zinc-blende aluminum arsenide (F4̄3m, #216) | HSE | assured valence-band density of states effective mass at the HSE06 level: 0.91 m_0